We ran PBEsol on Bi2SnCd (space group Fm-3m, #225) (at 6 GPa) and found that its DOS within ~0.2 eV of EF is 0.556 states/eV per atom and its average Fermi velocity is 9.163 10⁵ m/s.

We ran vdW-DF3-opt1 on the (10-10) surface of Rh2Al3 (space group P-3m1) (10.8 Å film) (remark: doubtful) and found that its DOS within ~0.2 eV of EF is 0.474 states/eV per atom.

We ran HSE12+SOC on AgLaMgSi2 (space group I-4m2, #119) and found that its DOS within ~0.2 eV of EF is 0.268 states/eV per atom.

We ran PBEsol on Ni2Ru3Mo (space group Amm2, #38) (+1% uniaxial deformation along [100]) and found that its DOS within ~0.2 eV of EF is 1.040 states/eV per atom, its energy relative to the unstrained structure is 1.660 meV atom⁻¹ and its tension-positive uniaxial stress is 4.365 GPa.

When Al3GaN2As2 (space group P3m1, #156) is calculated with r2SCAN, the DOS within ~0.2 eV of EF is 0.098 states/eV per atom.

When Ga2Au4FeMn (space group P4/mmm, #123) is calculated with HISS, the DOS within ~0.2 eV of EF is 0.236 states/eV per atom, the spin polarisation near the Fermi level is -20.06 % and the maximum spin magnetic moment on a single atom is 4.492 Bohr magnetons.

When Al2Ir (space group Fm-3m, #225) (+1% uniaxial deformation along [111]) is calculated with WC, the DOS within ~0.2 eV of EF is 0.418 states/eV per atom and the average Fermi velocity is 8.464 10⁵ m/s.

When lanthanum vanadite (space group Imma, #74) is calculated with PBEsol, the DOS within ~0.2 eV of EF is 0.748 states/eV per atom, the polycrystalline shear modulus in the Voigt-Reuss-Hill approximation is 43.98 GPa, the Young's modulus (Voigt–Reuss–Hill average) is 122.4 GPa, the maximum spin magnetic moment on a single atom is 1.087 Bohr magnetons, the polycrystalline Poisson's ratio ν (Hill average) is 0.392 and the isotropic aggregate VP is 6.001 km/s. As measured, LaVO3 (phase not stated) has an ordered moment of 1.3 μB (for V, C-type antiferromagnetic phase, approximate).